{"compound": "La2SbO5", "space_group": "P21, monoclinic", "method": "r²SCAN+rVV10", "net magnetic moment [μB/formula unit]": 0.00}
{"compound": "SrNiSb", "space_group": "P63/mmc", "method": "r²SCAN", "magnetic moment [μB per formula unit]": 0.27}
{"compound": "Mn2TaS4", "space_group": "C2/m", "method": "TM", "remark": "another spin order may be lower", "magnetic moment per formula unit [μB]": 5.20}
{"compound": "RbCaIrH6", "space_group": "P3m1, trigonal", "method": "r²SCAN", "magnetic moment per formula unit [μB]": 0.00}
{"compound": "MnPa2O6", "space_group": "Cmcm, orthorhombic", "method": "r²SCAN+U", "total magnetic moment [μB per formula unit]": 0.00}
{"compound": "Sr2(CN2)Cl2", "space_group": "C2/m, monoclinic", "method": "r²SCAN", "magnetic moment per formula unit [μB]": 0.00}
{"compound": "Sr3RhCrO6", "space_group": "R-3c, rhombohedral", "method": "PBE+U", "total spin moment [μB per formula unit]": 0.00}
{"compound": "TiAg", "space_group": "Pmma", "method": "GGA-PBEsol", "total magnetic moment per formula unit [μB]": 0.32}
{"compound": "UAu2", "space_group": "Cmmm, orthorhombic", "method": "r²SCAN", "magnetic moment [μB/formula unit]": 0.00}
{"compound": "Fe2Co12P7", "space_group": "P-6, hexagonal", "method": "r²SCAN", "total magnetic moment per formula unit [μB]": 5.32}
{"compound": "2H-VSe2", "method": "r²SCAN+D3(BJ)", "remark": "other calculations of this phase find no net moment", "total magnetic moment per formula unit [μB]": 1.00}
{"compound": "C2N2S4", "space_group": "C2, monoclinic", "method": "r²SCAN+D4", "net magnetic moment [μB per formula unit]": 0.00}